DFT results

1. BaO9Te3 [P2_1/m, no. 11]: HSE06 hybrid DFT volume of the conventional unit cell (Z = 2) 418.9 Å³
2. GeO4Ti [Cmmm, no. 65]: rigid-ion Morse (force field) unit cell volume (Z = 2) 119.1 Å³